Formula  Space group  Theory  Reflectance (450 nm) [%]  Reflectance (550 nm) [%]  Reflectance (633 nm) [%]  Reflectance (650 nm) [%]
Sc2WRu5Si2  P4/mbm, #127  r²SCAN  55  54  55  55
Zr3Bi  P21/m  r²SCAN  50  49  50  50